Simulation summary

crystal, symmetry, functional, result
CuMg6ZnO8, P4/mmm, r2SCAN+U, unit-cell volume 150.1 Å³; number of formula units Z 1
Mg2Ge2Se2STe3, "Cm, no. 8", r²SCAN, unit cell volume (20 atoms) 525.2 Å³